{"compound": "HfMnNi₆", "space_group": "P4/mmm", "method": "r²SCAN", "m(Hf) [μB]": -0.08, "m(Mn) [μB]": 3.71}
{"compound": "CuInGaO4", "space_group": "R3m", "method": "r²SCAN", "m(Cu) [μB]": 0.69}
{"compound": "NaS₆UY₂", "space_group": "R3", "method": "r2SCAN+rVV10", "m(U) [μB]": 1.19}
{"compound": "Cd₂Cl₉CuRb₃", "space_group": "P-3m1", "method": "r2SCAN+rVV10", "m(Cu) [μB]": 0.55}
{"compound": "CMn₅Si", "space_group": "Cmcm", "method": "r²SCAN", "m(Si) [μB]": -0.08, "m(C) [μB]": -0.18}
{"compound": "AcCeCs₂S₄", "space_group": "P2/m", "method": "r2SCAN+rVV10", "m(Ce) [μB]": 1.00}
{"compound": "Y3CuS2", "space_group": "Immm", "method": "r²SCAN", "m(Cu) [μB]": 0.03}
{"compound": "AlCo₃", "space_group": "Pmmn", "method": "r²SCAN", "m(Al) [μB]": -0.08}
{"compound": "F₆LiPuV", "space_group": "P-31c", "method": "r2SCAN+U", "m(Pu) [μB]": 4.44, "m(V) [μB]": 2.25}
{"compound": "Ba2CeUO6", "space_group": "I4/m", "method": "r2SCAN+U", "m(Ce) [μB]": 0.94, "m(U) [μB]": -0.90}
{"compound": "CrF₆Pa", "space_group": "I4/mmm", "method": "r2SCAN+U", "m(Cr) [μB]": 3.12, "m(Pa) [μB]": 0.83}
{"compound": "CoMoO₈Pa₂", "space_group": "I-4", "method": "r2SCAN+U", "m(Co) [μB]": 2.60, "m(Mo) [μB]": -1.08}
{"compound": "CoNi₆Pd", "space_group": "P4/mmm", "method": "r²SCAN", "m(Co) [μB]": 2.10, "m(Pd) [μB]": 0.22}
{"compound": "Fe4Rh", "space_group": "C2/m", "method": "r²SCAN", "m(Rh) [μB]": 1.01}